Task: estimate the MACE-MPA-0 (machine-learned potential) result for Pt6AuCu5 (Immm, orthorhombic) (remark: without LO-TO splitting).
Answer: highest-frequency Γ mode without LO–TO splitting 198 cm^-1